crystal, space group, system, method, minimum Pt–Pt separation [Å]
PtAu5Sn6Sb6, P1, far pair, r²SCAN, 6.815